[r²SCAN+rVV10 shifted to the HSE06 gap] C₁₇H₁₅N₃O₃ (space group Cc, no. 9): onset of direct absorption at 1 per μm = 3.08 eV, calculated onset above band gap = 0.01 eV, onset of direct absorption at 10 per μm = 3.14 eV, direct absorption at 589 nm = 0.00 per μm, efficiency of an ideal solar cell 0.5 μm thick by direct absorption = 2.5 %
[r²SCAN shifted to the HSE06 gap] K8Cr4UO18(NO3)2 (space group P-1): onset of direct absorption at 1 per μm = 4.70 eV, calculated onset above band gap = 0.46 eV, onset of direct absorption at 10 per μm = 4.88 eV, direct absorption at 589 nm = 0.00 per μm, efficiency of an ideal solar cell 0.5 μm thick by direct absorption = 0.0 %
[r²SCAN+U shifted to the HSE06 gap] GeVO(PO₄) (space group P1̄, no. 2): onset of direct absorption at 1 per μm = 3.01 eV, calculated onset above band gap = 0.05 eV, onset of direct absorption at 10 per μm = 5.41 eV, direct absorption at 589 nm = 0.00 per μm, efficiency of an ideal solar cell 0.5 μm thick by direct absorption = 3.5 %
[r²SCAN+rVV10 shifted to the HSE06 gap] C2H4NaO6P (space group P2/c): onset of direct absorption at 1 per μm = 7.09 eV, calculated onset above band gap = 0.13 eV, onset of direct absorption at 10 per μm = 7.60 eV, direct absorption at 589 nm = 0.00 per μm, efficiency of an ideal solar cell 0.5 μm thick by direct absorption = 0.0 %